Simulation summary

Within HSE06, Ba3Sc4O9 (R-3, rhombohedral) (under biaxial strain of -3% in the (0001) plane, other dimensions fixed) is found to have a calculated smallest valence-to-conduction band gap at the same k-point of 5.294 eV.
SrO2 (C2/c) (+0.75% shear strain between [010] and [001]) was studied in HSE06, where its calculated smallest valence-to-conduction band gap at the same k-point equals 5.408 eV, its strain energy per atom equals 0.105 meV per atom and its shear stress equals 0.279 GPa.
Measurements on BaSe (NaCl structure, Fm-3m) find a smallest direct gap of 3.66 eV (2 K, at X). Within SCAN, BaSe (P6_3/mmc, hexagonal) is found to have a calculated smallest valence-to-conduction band gap at the same k-point of 2.736 eV.
H3SBr (R3m, rhombohedral) (uniaxial [1-100] strain of -3%) was studied in DD-r2SCANH, where its calculated smallest valence-to-conduction band gap at the same k-point equals 6.975 eV.
C14H8Se2 (P21/c) (+2% biaxial strain in the (100) plane, other dimensions held) was studied in GW (G₀W₀@r2SCAN), where its calculated smallest valence-to-conduction band gap at the same k-point equals 4.259 eV.
Within HSEsol, a 2D sheet of PoHgSe2 (C2/m, monoclinic) (N = 4 layers) is found to have a calculated smallest valence-to-conduction band gap at the same k-point of 1.143 eV.
LiHg2InSe2S2 (P-4) (+2% biaxial strain in the (001) plane, other dimensions held) was studied in HSE03, where its calculated smallest valence-to-conduction band gap at the same k-point equals 1.275 eV.
Within r2SCAN, the Ba3In2Bi4(010) surface (C2/m, monoclinic) (4.9 Å thin film) (remark: doubtful: the gap is so narrow that the bands may be crossed or inverted) is found to have a calculated smallest valence-to-conduction band gap at the same k-point of 0.250 eV.
SrBi2O4 (R-3m, rhombohedral) (uniaxial [11-20] strain of +4.5%) was studied in HSE06+D3(BJ), where its calculated smallest valence-to-conduction band gap at the same k-point equals 3.429 eV.
Within r2SCAN, In5Sb3S3 (Pmm2, orthorhombic) (lattice fixed to that of In5Sb3Se3) is found to have a calculated smallest valence-to-conduction band gap at the same k-point of 0.173 eV.
Within HSE06, orthorhombic perovskite YInO3 (-1.5% biaxial strain parallel to (001)) is found to have a calculated smallest valence-to-conduction band gap at the same k-point of 4.417 eV, a strain energy per atom of 5.175 meV per atom and an average in-plane normal stress (+ tensile, − compressive) of -4.359 GPa.
As measured, unstrained NaBr (NaCl structure, Fm-3m) has a band gap of 7.5 eV. Within r2SCANh, NaCl-type NaBr (sheared by +3.38% between the [110] and [001] axes) is found to have a calculated smallest valence-to-conduction band gap at the same k-point of 5.608 eV, a strain energy per atom of 1.017 meV per atom and a shear stress of 0.341 GPa.